First-principles data

We ran DFT-r2SCAN on Tl2Fe3S4 (space group Ibam) and found that its maximum spin moment within an atomic sphere is 3.24 μ_B and its total energy of the lowest non-AM ordering minus that of the lowest AM ordering is -2.5 meV per magnetic atom.
When SnMnZnS4 (space group Imma) is calculated with DFT-r2SCAN, the maximum spin moment within an atomic sphere is 4.30 μ_B and the total energy of the lowest non-AM ordering minus that of the lowest AM ordering is -7.6 meV per magnetic atom.
We ran r2SCAN+U on lammerite-β (copper(II) arsenate) and found that its maximum spin moment within an atomic sphere is 0.74 μ_B and its total energy of the lowest non-AM ordering minus that of the lowest AM ordering is -2.2 meV per magnetic atom.
When Au2PdMn2 (space group C2/m) is calculated with DFT-r2SCAN, the maximum spin moment within an atomic sphere is 4.17 μ_B.